Compound	Space group	Theory	Cr orbital magnetic moment (spin quantization axis along a) [μB]	Orbital contribution to the Fe magnetic moment with spins oriented along the c axis [μB]
chromium iron carbide CrFe2C	Pnma	r2SCAN+SOC	-0.011	0.039